Computed values

* VGe2 (I4/mmm): SevenNet-0 (machine-learned potential) unit cell volume 88.72 Å³, number of atoms in the cell 6
* orthorhombic Cl₂O₃Sb₂Zn (Pnma, no. 62): r²SCAN+D4 unit cell volume (Z = 4) 613.1 Å³, volume per atom 19.16 Å³
* La3VSb5 (P63/mcm): r²SCAN+rVV10 unit cell volume 495.5 Å³, number of formula units Z 2
* orthorhombic scandium gallium nitride ScGaN₂ (Pmn2₁, no. 31): PET-OMAD-S (machine-learned potential) unit cell volume 101.8 Å³, number of formula units Z 2
* hexagonal cobaltous sulfide: r²SCAN+rVV10 unit cell volume (Z = 2) 48.80 Å³
* B2 LaZn: r2SCAN unit cell volume 52.88 Å³, number of formula units Z 1
* monoclinic scandium niobium cobalt silicide ScNbCoSi₂ (C2/m, no. 12): N12 unit cell volume 290.7 Å³, number of atoms in the cell 20
* tetragonal lanthanum chromium nitride La₃Cr₂N₆ (I4/mmm, no. 139): PBEsol unit cell volume 286.4 Å³, number of atoms in the cell 22
* cubic Pt-Ag-Cu-Al compound PtAgCuAl (F4̄3m, no. 216): EAM (force field) unit cell volume 236.2 Å³, number of atoms in the cell 16
* trigonal BiCl₃I₃Sb (P3, no. 143): PBE+D3(BJ) unit cell volume (Z = 1) 287.9 Å³
* rhombohedral aluminum vanadium oxide Al₃VO₆ (R32, no. 155): r²SCAN+U unit cell volume (hexagonal axes, 60 atoms) 535.8 Å³, volume per atom 8.930 Å³
* tetragonal indium gallium sulfide In₃GaS₄ (I422, no. 97): PET-OMAD-S (machine-learned potential) unit cell volume (16 atoms) 367.1 Å³
* monoclinic KN₅O₂P (P2₁/c, no. 14): PBEsol unit cell volume (36 atoms) 576.3 Å³, volume per atom 16.01 Å³
* orthorhombic scandium gallium nitride ScGa₃N₄ (Pmn2₁, no. 31): r2SCAN unit cell volume 914.4 Å³, number of formula units Z 10
* Ga2SnI4 (C2/m): r²SCAN+rVV10 unit cell volume (14 atoms) 501.6 Å³
* trigonal Al₂AsGaP₂ (P3m1, no. 156): PET-MAD-S 1.6 (machine-learned potential) unit cell volume (6 atoms) 127.4 Å³